{"compound": "Cd₂P₂O₇·2H₂O", "space_group": "P-1, no. 2", "method": "HSE06", "calculated band gap [eV]": 5.29}
{"compound": "Sc4GeO8", "space_group": "C2/m", "method": "HSE06", "calculated band gap [eV]": 5.18}
{"compound": "Zr₀.₉₃₈Co₀.₀₆₂O₂", "space_group": "P2₁/c, no. 14", "system": "random-alloy phase", "method": "HSE06", "calculated band gap [eV]": 2.55}
{"compound": "Ba₂Mn₂F₁₁", "space_group": "P3₂, no. 145", "method": "r²SCAN+U", "calculated band gap [eV]": 1.43}
{"compound": "NbSb", "space_group": "P2₁3, no. 198", "method": "HISS", "calculated band gap [eV]": 0.00}
{"compound": "Cs₂MgCdBr₆", "space_group": "R-3m, no. 166", "method": "HSE06", "calculated band gap [eV]": 3.66}
{"compound": "C₆H₁₃Cl₂Fe₂NO₁₁", "space_group": "Cc, no. 9", "method": "HSE06", "calculated band gap [eV]": 3.71}
{"compound": "La₄PSe₃", "space_group": "I4/mmm, no. 139", "method": "HSE06", "calculated band gap [eV]": 0.00}
{"compound": "MoCo₂Pt", "system": "(100)-oriented film, approximately 7 Å thick, with Ir on the outermost Co sites", "method": "LDA", "calculated band gap [eV]": 0.00}
{"compound": "Rb2PbCl4", "space_group": "C2/m", "method": "PBEsol", "calculated band gap [eV]": 3.23}
{"compound": "otavite (CdCO₃)", "method": "GW (G0W0@r²SCAN)", "calculated band gap [eV]": 5.65}
{"compound": "orthorhombic La₂TiO₅", "method": "HSE06", "calculated band gap [eV]": 5.12}